Crystal, Symmetry, Theory, Cell volume V [Å³], Number of formula units Z
Bi6O6TeBr4, #139, DFT-HSE06, 759.2, 2